Zr2TaC in P63/mmc
functional: DFT-PBEsol
unit-cell volume: 134.6 Å³
number of atoms in the cell: 8

Cu2ZnSnS4 in I-42m
functional: hybrid DFT (HSE06)
unit-cell volume: 322.9 Å³
number of atoms in the cell: 16